We ran r²SCAN on Be₃Al₂P₄ (space group #121) and found that its volume per atom is 16.3 A^3/atom. When ZrAu4Al3 (space group R-3m) is calculated with r²SCAN, the 400–700 nm absorption cross section per volume of a sphere in water in the small-particle limit is 13 μm²/μm³ and the 700–1350 nm absorption cross section per volume of a sphere in water in the small-particle limit is 4.3 μm²/μm³. We ran PBEsol on ordered Zr₂In₀.₅Al₀.₅ (space group #187) and found that its frequency of the lowest Γ-point optical mode (negative values denote imaginary frequencies) is 76.71 cm^-1. When YNiSi₂ (space group #166) is calculated with r²SCAN, the principal EFG component V_zz at the Y site is 2.24 ×10²¹ V/m², the EFG asymmetry (Y) is 0.00, the principal EFG component V_zz at the Ni site is -2.81 ×10²¹ V/m², the EFG asymmetry (Ni) is 0.00, the magnitude of the Ni quadrupole coupling constant is 11.0 MHz and the frequency of the uppermost Ni NQR line is 5.50 MHz. We ran HSE06 + SOC on InSbTe₃ (space group #160) and found that its intrinsic a-axis conductivity per unit relaxation time (σ_a/τ) at room temperature is 0.25 ×10¹⁸ per Ω m s, its intrinsic a-axis conductivity per unit relaxation time (σ_a/τ) at T = 600 K is 2.1 ×10¹⁸ per Ω m s, its intrinsic a-axis conductivity per unit relaxation time (σ_a/τ) at T = 900 K is 5.7 ×10¹⁸ per Ω m s, its relaxation-time-normalized electrical conductivity of the undoped crystal parallel to the c axis at room temperature is 0.26 ×10¹⁸ per Ω m s, its relaxation-time-normalized electrical conductivity of the undoped crystal parallel to the c axis at 600 K is 2.0 ×10¹⁸ per Ω m s and its relaxation-time-normalized electrical conductivity of the undoped crystal parallel to the c axis at 900 K is 5.2 ×10¹⁸ per Ω m s. When CsCuFe₂Br₈ (space group #12) is calculated with r²SCAN+U+rVV10 shifted to the HSE06 gap, the n(0) is 2.12, the optical dielectric constant is 4.49, the index of refraction at 589 nm is 2.72, the long-wavelength birefringence is 0.169, the optical birefringence at 589 nm is 0.883 and the direct absorption edge (α = 1 μm⁻¹) is 1.85 eV. We ran r²SCAN on Eu(HF₂)₂ (space group #70) and found that its 5d-projected electron count per Eu site in the occupied bands is 0.5, its mean energy of the filled europium 5d states measured from the valence band edge is -8.42 eV, its 4f-projected electron count per Eu site in the occupied bands is 7.0, its mean energy of the filled europium 4f states measured from the valence band edge is -0.06 eV, its 1s-projected electron count per H site in the occupied bands is 0.1 and its mean energy of the filled hydrogen 1s states measured from the valence band edge is -11.94 eV. When ordered Mg₀.₅Zn₀.₅SiO₃ (space group #15) is calculated with r²SCAN, the Mg RMS displacement per axis at 298 K is 0.077 Å, the Zn RMS displacement per axis at 298 K is 0.081 Å, the Si RMS displacement per axis at 298 K is 0.064 Å and the O RMS displacement per axis at 298 K is 0.083 Å. When Mg on Al's site in BaAl(BO3)F2 (space group P-62c) (in the growth that favours it most) is calculated with r²SCAN with HSE06 band edges, the defect formation energy E^f for a mid-gap Fermi level is -0.25 eV. When ZrPtS₂Se₂ (space group #156) is calculated with rVV10, the volume per atom is 22.7 A^3/atom. We ran PBE0 on cubic barium titanate (space group #221) and found that its C33 is 322 GPa, its C44 is 139 GPa and its C66 is 139 GPa. Experiment gives it a C44 of 119 GPa (cubic). We ran r²SCANh on CsHf₆(CN₂)₂F₂₁ (space group #12) and found that its net spin moment is 0.00 μ_B/atom. We ran r²SCAN on La₅Al₂Ge₂ (space group #64) and found that its product of resistivity and electron mean free path along the least favourable axis is 158 ×10⁻¹⁶ Ω m². When BaCe₂NiS₅ (space group #140) is calculated with r²SCAN, the shortest Ni–S bond length is 2.24 Å, the shortest Ce–S bond length is 2.81 Å and the shortest Ba–S bond length is 3.38 Å. We ran HSE06 on Li₂CaSiS₄ (space group #121) and found that its computed E_gap is 3.71 eV. We ran r²SCAN+rVV10 on CsBiBe₂Cl₈ (space group #148) and found that its 5p-projected electron count per Cs site in the occupied bands is 6.0, its mean energy of the filled cesium 5p states measured from the valence band edge is -5.75 eV, its 6s-projected electron count per Bi site in the occupied bands is 2.0, its mean energy of the filled bismuth 6s states measured from the valence band edge is -9.24 eV, its 6p-projected electron count per Bi site in the occupied bands is 1.8 and its 3p-projected electron count per Cl site in the occupied bands is 5.4.